At the r2SCAN level, Na$_4$MgGe$_2$Se$_6$ (No. 5) (remark: without LO-TO splitting) shows a top optical phonon of 321 cm⁻¹. According to PBEsol, HfTiNi (Pnma) (remark: without LO-TO splitting) has a top optical phonon of 275 cm⁻¹. At the r2SCAN level, the titanium selenide Ti$_3$Se (No. 63) (remark: without LO-TO splitting) shows a top optical phonon of 300 cm⁻¹. At the PET-OMat-S (machine-learned potential) level, the titanium iridium silicide TiIrSi$_2$ (No. 31) (remark: without LO-TO splitting) shows a top optical phonon of 386 cm⁻¹.